Simulation summary

compound & symmetry & functional & maximum atomic magnetic moment μ$_{max}$ [Bohr magnetons] & magnetic polarization J [T] & abs((N_↑ − N_↓)/(N_↑ + N_↓)) at E$_{F}$ [%] & energetic preference for ferromagnetism over the lowest-lying alternative ordering [meV per magnetic atom] \\
\hline
LuNi$_{2}$ & Imma & DFT-r2SCAN & 0.30 & 0.12 & 33 & 5 \\